PET-OMat-S (machine-learned potential) gives Co3Cd2B2 (No. 65) a volume of 11.9 Å³/atom.